DFT results

cadmium oxide (R3m) / r²SCAN / conventional cell volume (hexagonal axes, Z = 9) 293.4 Å³
Cu4Al (R-3m) / GGA-PBEsol / unit cell volume (hexagonal axes, Z = 3) 181.7 Å³
TaMo2C3 (P-6m2) / GGA-PBEsol / volume of the conventional unit cell 126.3 Å³ / number of formula units Z 2
As2TeSe2 (P2_1/c) / r²SCAN+rVV10 / conventional cell volume 553.0 Å³ / number of formula units Z 4
YCuGa6 (P4/mmm) / r²SCAN / cell volume (Z = 1) 142.6 Å³
BiTeO3F (P21) / r²SCAN+rVV10 / volume of the unit cell (12 atoms) 182.6 Å³ / volume per atom 15.22 Å³
PtNi3In4 (R3) / MACE-MPA-0 (machine-learned potential) / unit cell volume (hexagonal axes, 24 atoms) 401.6 Å³
KTiZr2O6 (Amm2) / GGA-PBEsol / unit cell volume (Z = 2) 278.2 Å³
cubic antiperovskite Ni3ZnN / MACE-MPA-0 (machine-learned potential) / cell volume (Z = 1) 53.47 Å³
MgCd3Te4 (P3m1) / GGA-PBEsol / cell volume 271.9 Å³ / number of formula units Z 1
Fe2Nb4O13 (C2/m) / HSE / cell volume (38 atoms) 501.6 Å³ / volume per atom 13.20 Å³
MgSr2PdO5 (Immm) / r²SCAN / unit cell volume 253.5 Å³ / number of formula units Z 2 / volume per atom 14.09 Å³
Sr3NiO4 (Pm-3m) / AM05+U (remark: not the ground state) / volume of the unit cell 123.0 Å³ / number of atoms in the cell 8
Ce3Mn2N6 (I4/mmm) / r²SCAN / conventional cell volume (Z = 2) 272.4 Å³
RbCdCO3F (P-6m2) / r²SCAN / cell volume V (7 atoms) 102.8 Å³
TiAuAl (F-43m) / r²SCAN / conventional cell volume (Z = 4) 223.1 Å³